Ca2SnBr6 in P-31m / r²SCAN+rVV10 / m*_DOS (electrons) 1.8 m_e / NC (300 K) 6e+19 cm^-3 / ΔE to next CB 0.44 eV / effective mass of holes 1.2 m_e / m*_DOS,h 1.2 m_e / 300 K effective density of valence-band states NV 3.2e+19 cm^-3